Within DFT-r2SCAN, In6O12W (R-3, #148) is found to have an a-axis thermal pressure coefficient at room temperature of 3.3 MPa/K, a thermal pressure coefficient along the b axis at room temperature of 3.3 MPa/K and a c-axis thermal pressure coefficient at room temperature of 4.1 MPa/K.